Compound	Space group	Method	Remark	Total magnetic moment [μB per formula unit]
tetragonal Pb2HfRuO6	P4/mmm	r2SCAN	another spin order may be lower	2.15
SrMn2Pt3	P6/mmm	r2SCAN	-	0.00
tetragonal ZrTiAs	I4/mmm	r2SCAN	-	0.00
Zr2NbI6	P-1	r2SCAN+D4	-	0.00
Ni3RhSb8	P2/m	r2SCAN	-	0.00
BiAlTeCl4	I-4	r2SCAN+rVV10	-	0.00
rhombohedral LuMgAuS3	R3m	HSEsol	-	0.00
tetragonal CdCoS2	P-4m2	r2SCAN+SOC	not the ground state	3.00
hexagonal Cu3As	P63/mmc	r2SCAN	-	0.00
LaTh2H6	P-3m1	r2SCAN+rVV10	-	0.00
hexagonal V2CrB6	P6/mmm	LDA	-	0.49
orthorhombic LaGeSb	Cmcm	r2SCAN	-	0.00
cubic Lu4Os7Ge6	Im-3m	PBE	-	0.00
trigonal CuSn2Bi3	P-3	r2SCAN+rVV10	-	0.16
triclinic SrAg2NpBr8	P-1	r2SCAN+rVV10	-	3.0
monoclinic NdRuSi2	P21/m	r2SCAN	4f moments left out	0.00
BaSrO2	P63/mmc	HSEsol	-	0.00
orthorhombic YBiSe3	Pnma	HSE06+D3	-	0.00
LaCuF6	R-3m	TASK	other calculations of this phase find no net moment	2.0
Gd4FeGa6Ge6	Im-3m	PBE+U	-	0.00
monoclinic Cs4CuAuSb2	C2/m	r2SCAN+rVV10	-	0.00
tetragonal GeV2C2Sn	I-4m2	r2SCAN	another spin order may be lower	3.48
NiFe5(PO4)6	P1	r2SCAN+U	-	0.00
orthorhombic Ba4TiRuO8	Cmmm	rSCAN	another spin order may be lower	2.00